Calculated properties

formula  symmetry  system  method  remark  result
C14H13IN2PdS  P-1, no. 2  -  r2SCAN+rVV10  -  convex hull distance ΔE_hull 250 meV/atom; atomisation energy per atom 4.88 eV atom⁻¹; density 2.20 g/cm3; formation energy E_f calculated with spin–orbit coupling (SOC) 0.022 eV atom⁻¹
Ag2La2O2TeSe  P4mm, no. 99  F-for-Se substitution (F_Se)  r2SCAN with HSE06 band edges  -  (+/0) CTL above the VBM 0.89 eV; (+/0) CTL below the CBM 1.16 eV; (0/−) CTL above the VBM 0.90 eV; (0/−) CTL below the CBM 1.15 eV
Cu2ZnSiTeSe3  Cm  -  r2SCAN with spin–orbit coupling  -  valence-band spin splitting 2 meV; valence-band linear Rashba/Dresselhaus spin-splitting coefficient 0.16 eV Å; conduction band spin-splitting energy 4 meV; conduction-band spin-splitting coefficient α 0.39 eV Å
AlInLa  Pnma, no. 62  -  DFT (r2SCAN)  -  DOS at E_F 0.46 per eV per atom
Gd5La3O12  I212121, no. 24  -  DFT (r2SCAN)  -  root mean square displacement (RMSD) of O along the crystallographic a axis at 298 K 0.083 Å; r.m.s. amplitude of vibration of oxygen parallel to the b axis at 298 K 0.084 Å; u_rms of O along c at 298 K 0.083 Å
monoclinic hafnium oxide  P21/c, no. 14  O-vacancy-assisted migration of O-site F, q=+1  DFT (r2SCAN)  -  migration barrier in the (1 0 0) plane 2.98 eV; highest transition-state energy among solute hops 2.33 eV; upper bound on the 3D migration barrier 3.27 eV
Pt3In2Sn2  C2/m  -  DFT (r2SCAN)  -  resistivity–mean free path product along the worst axis 23.2 ×10⁻¹⁶ Ω m²
PtSe2 (platinum diselenide)  P-3m1, no. 164  -  revPBE  it relaxed far from the starting structure  ΔH_f -0.4 eV atom⁻¹
Ga4Pd3IrY2  P-4m2, no. 115  -  r2SCAN+SOC  -  electronic density of states near the Fermi level (within about 0.4 eV) 0.514 states/eV per atom
Sn2PdMgSr  F222, no. 22  -  mBEEF  -  atomic volume 25 Å³ per atom
Na5H7S4O18  P-1, no. 2  -  DFT (r2SCAN)  -  hole effective mass along [100] 4.2 mₑ
MoTa2O8  Cmm2, no. 35  -  DFT (r2SCAN)  -  maximum first-shell bond length around molybdenum 1.908 Å
Zn2PBr  I-42d, no. 122  -  PET-OMat-S (machine-learned potential)  -  ΔH_f -0.5 eV atom⁻¹
RuAg2Cl6  P-1, no. 2  -  r2SCAN+rVV10  -  largest sphere-integrated spin magnetic moment 1.19 μB
Be2Co  P-62m, no. 189  -  DFT (r2SCAN)  -  atomic volume 9 Å³ per atom
FeSrSbO5  C2/c, no. 15  -  r2SCAN+U  elastically unstable  C44 14.1 GPa; C55 74.5 GPa; C66 33.4 GPa; C15 58.0 GPa; C25 11.1 GPa; C35 -7.1 GPa
CoMoO3(SeO3)·H2O  P-1, no. 2  -  r2SCAN+U  -  Weiss constant θ -13 K
InNbS2  P-6m2  -  DFT (r2SCAN)  -  resistivity ρ at 300 K 71 micro-ohm cm
Cd5Se3Te2  R3m, no. 160  +1.5% uniaxial strain along [0001], other dimensions held  hybrid DFT (HSE06)  -  frequency of the lowest Γ-point optical mode (negative values denote imaginary frequencies) 23.20 1/cm
rhombohedral KDyS2 (0001) covered by cubic NiMnSb (111)  -  -  r2SCAN+rVV10 with HSE06 band edges  this method failed a lab check: a barrier's change between two metals on one substrate; 4f levels left out  n-type barrier height 2.89 eV; p-type barrier height 0.27 eV
La2RuSi3  Fmmm  -  DFT (r2SCAN)  -  mean imaginary dielectric constant ε₂ due to interband transitions at wavelengths of 800 to 2500 nm 29
BaGe4O9 (barium tetragermanate)  P321, no. 150  positive charge carriers (holes)  HSE06 with spin–orbit coupling  -  Seebeck coefficient at 600 K and a carrier concentration of 1e+18 cm⁻³ 800 uV/K; Seebeck coefficient at 600 K and a carrier concentration of 1e+19 cm⁻³ 601 uV/K; Seebeck coefficient at 600 K and a carrier concentration of 1e+20 cm⁻³ 403 uV/K; Seebeck coefficient at 600 K and a carrier concentration of 1e+21 cm⁻³ 202 uV/K
LaCuSe2  P21/c  Zr on La's site  r2SCAN with HSE06 band edges  further charges may be stable  N_unpaired (q = +1) 0.00; N_unpaired (q = 0) 1
InGa6As5Sb2  Imm2  -  PET-MAD-S 1.6 (machine-learned potential)  without LO-TO splitting  maximum zone-center phonon frequency (no LO-TO splitting) 265 1/cm